DFT results

With r²SCAN with HSE06 band edges, we obtain for the Se vacancy in ZnAlAsSe [R3m] (remark: further charges may be stable) a zero-phonon energy for electron capture at a centre of charge +2 of 1.25 eV, an E_rel (e⁻ capture at q = +2) of 0.65 eV, a mean phonon energy ħω for electron capture at q = +2 of 15 meV, a HR factor S, lower limit (e⁻ capture, charge state +2) of 43.5, a configuration-coordinate crossing-point barrier for electron capture by the +2 charge state of 0.14 eV and an Eem (radiative e⁻ capture, initial charge +2) of 0.61 eV.